At the the Boltzmann equation for a metal (r²SCAN, scaled by Ziman's formula, with PBEsol's spin-orbit correction) level, rhombohedral W$_2$TaC$_2$ (space group R$\bar{3}$m, #166) shows a r2SCAN Ziman electron-phonon resistivity at 77 K, SOC-corrected where applicable of 4.12 micro-ohm cm.

According to the Boltzmann equation for a metal (r²SCAN, scaled by Ziman's formula, with PBEsol's spin-orbit correction), Ni5SnAs2 (space group Immm) has a r2SCAN Ziman electron-phonon resistivity at 77 K, SOC-corrected where applicable of 5.02 micro-ohm cm.